- orthorhombic B4CrMo3 [Imm2, orthorhombic]: r2SCAN with spin–orbit coupling Cr orbital moment for magnetization along the c axis -0.007 μB
- tetragonal FeZnZr2 [P4/mmm, tetragonal]: r2SCAN with spin–orbit coupling Fe orbital moment for magnetization along the c axis 0.039 μB
- Co2NiGe [P4/mmm]: r2SCAN with spin–orbit coupling Co orbital moment for magnetization along the c axis 0.055 μB, orbital moment per Co atom (M ∥ a) 0.053 μB
- tetragonal CCuFeSc2 [P4/mmm, tetragonal]: r2SCAN with spin–orbit coupling Cu orbital moment for magnetization along the c axis -0.003 μB, orbital moment per Cu atom (M ∥ a) -0.001 μB
- hexagonal AcCrH6Li [P-6m2, hexagonal]: r2SCAN with spin–orbit coupling orbital moment per Cr atom (M ∥ a) -0.021 μB
- CaCu5-type Fe5Th: r2SCAN with spin–orbit coupling Th orbital moment for magnetization along the c axis -0.050 μB
- eta-carbide-type Co3Mo3N: r2SCAN with spin–orbit coupling orbital moment per Mo atom (M ∥ a) -0.004 μB
- tetragonal Au2Pd9Pt [P4/mmm, tetragonal]: r2SCAN with spin–orbit coupling Au orbital moment for magnetization along the c axis 0.025 μB, orbital moment per Au atom (M ∥ a) 0.025 μB
- orthorhombic Co2GaLa2 [Immm, orthorhombic]: r2SCAN with spin–orbit coupling Co orbital moment for magnetization along the c axis 0.072 μB
- orthorhombic Co2Pt6V [Fmmm, orthorhombic]: r2SCAN with spin–orbit coupling V orbital moment for magnetization along the c axis 0.061 μB, orbital moment per V atom (M ∥ a) 0.064 μB
- orthorhombic B2CoMn2 [Cmmm, orthorhombic]: r2SCAN with spin–orbit coupling orbital moment per Co atom (M ∥ a) 0.056 μB, Co orbital moment for magnetization along the c axis 0.052 μB
- tetragonal CoPt2 [I41/amd, tetragonal]: r2SCAN with spin–orbit coupling Co orbital moment for magnetization along the c axis 0.060 μB
- orthorhombic CoFe3 [Cmme, orthorhombic]: r2SCAN with spin–orbit coupling μ_orb of Co (spins ∥ b) 0.071 μB, orbital moment per Co atom (M ∥ a) 0.069 μB
- cubic Mg6MnSe8 [Fm-3m, cubic]: r2SCAN with spin–orbit coupling Mn orbital moment for magnetization along the c axis 0.026 μB, orbital moment per Mn atom (M ∥ a) 0.026 μB
- orthorhombic Ge2IrMn [Pmmn, orthorhombic]: r2SCAN with spin–orbit coupling orbital moment per Ir atom (M ∥ a) -0.005 μB
- monoclinic NbO4V [P2/c, monoclinic]: r2SCAN with spin–orbit coupling μ_orb of V (spins ∥ b) -0.038 μB
- VMnB3 [Cmcm]: r2SCAN with spin–orbit coupling V orbital moment for magnetization along the c axis -0.004 μB, orbital moment per V atom (M ∥ a) -0.006 μB
- trigonal O6RhRuSr [P312, trigonal]: r2SCAN with spin–orbit coupling Rh orbital moment for magnetization along the c axis 0.038 μB, O orbital moment for magnetization along the c axis -0.002 μB, m_orb(Rh) for M ∥ [1 −1 0] 0.066 μB, m_orb(O) for M ∥ [1 −1 0] -0.003 μB
- cubic AlHfMnRu [F-43m, cubic]: r2SCAN with spin–orbit coupling orbital moment per Hf atom (M ∥ a) -0.014 μB, orbital moment per Mn atom (M ∥ a) -0.009 μB, orbital moment per Ru atom (M ∥ a) 0.009 μB
- CoNiAl2 [P4/mmm]: r2SCAN with spin–orbit coupling Ni orbital moment for magnetization along the c axis 0.002 μB, orbital moment per Ni atom (M ∥ a) 0.005 μB
- cubic CoCuGeRh [F-43m, cubic]: r2SCAN with spin–orbit coupling m_orb(Co) for M ∥ [1 −1 1] 0.049 μB, m_orb(Rh) for M ∥ [1 −1 1] -0.011 μB, m_orb(Co) for M ∥ [110] 0.046 μB, m_orb(Rh) for M ∥ [110] 0.007 μB
- CoRh5 [Pmmm]: r2SCAN with spin–orbit coupling Co orbital moment for magnetization along the c axis 0.095 μB, μ_orb of Co (spins ∥ b) 0.086 μB
- orthorhombic B3FeTa [Cmcm, orthorhombic]: r2SCAN with spin–orbit coupling Fe orbital moment for magnetization along [1 0.03 0] 0.044 μB, Ta orbital moment for magnetization along the c axis 0.001 μB, Fe orbital moment for magnetization along the c axis 0.039 μB
- orthorhombic Cu2NiS3 [Imm2, orthorhombic]: r2SCAN with spin–orbit coupling Ni orbital moment for magnetization along the c axis 0.063 μB
- tetragonal B2FeTa2 [P4/mbm, tetragonal]: r2SCAN with spin–orbit coupling Fe orbital moment for magnetization along the c axis 0.093 μB, orbital moment per Fe atom (M ∥ a) 0.095 μB
- cubic Co4GaTi [F-43m, cubic]: r2SCAN with spin–orbit coupling orbital moment per Ti atom (M ∥ a) -0.021 μB, orbital moment per Co atom (M ∥ a) 0.073 μB
- tetragonal AgPdV3 [I4mm, tetragonal]: r2SCAN with spin–orbit coupling m_orb(Pd) for M ∥ [1 −1 0] 0.001 μB, m_orb(Pd) for M ∥ [110] 0.005 μB
- tetragonal BFeTa4 [P4/mcc, tetragonal]: r2SCAN with spin–orbit coupling Ta orbital moment for magnetization along the c axis -0.013 μB, Fe orbital moment for magnetization along the c axis 0.100 μB, orbital moment per Ta atom (M ∥ a) -0.001 μB, orbital moment per Fe atom (M ∥ a) 0.041 μB
- cubic CoS4Ti2 [Fd-3m, cubic]: r2SCAN with spin–orbit coupling orbital moment per Co atom (M ∥ a) 0.090 μB, orbital moment per Ti atom (M ∥ a) -0.011 μB
- orthorhombic Ni3Pd3Pt2 [Immm, orthorhombic]: r2SCAN with spin–orbit coupling orbital moment per Pt atom (M ∥ a) 0.118 μB
- cubic FeTiZn4 [F-43m, cubic]: r2SCAN with spin–orbit coupling orbital moment per Ti atom (M ∥ a) -0.031 μB, orbital moment per Fe atom (M ∥ a) 0.051 μB
- cubic MoNi4Pd [F-43m, cubic]: r2SCAN with spin–orbit coupling orbital moment per Ni atom (M ∥ a) 0.016 μB, orbital moment per Pd atom (M ∥ a) 0.003 μB